Simulation summary

* CHfMoN [P3m1]: PW91 cell volume (4 atoms) 45.10 Å³
* AlIn3N4 [Cmmm]: DFT-PBE cell volume 191.4 Å³, number of atoms in the cell 16, volume per atom 11.96 Å³
* Na2SnSrTe4 [I-42m]: MS1 cell volume 520.8 Å³, number of formula units Z 2, volume per atom 32.55 Å³
* HfNb3 [P4/mmm]: AM05 cell volume (Z = 1) 74.23 Å³, volume per atom 18.56 Å³
* Au2Co3Mn2NNi [Fmm2]: DFT-PBEsol cell volume 416.8 Å³, number of atoms in the cell 36, volume per atom 11.58 Å³
* Sr2Al3Ge [R-3m]: DFT (LDA) cell volume (hexagonal axes, 18 atoms) 388.4 Å³, volume per atom 21.58 Å³
* Al4Ni3Pt [Im-3m]: EAM (force field) cell volume (Z = 2) 214.6 Å³
* C2GaNb [P6_3mc]: PET-OMat-S (machine-learned potential) cell volume (8 atoms) 109.2 Å³, volume per atom 13.65 Å³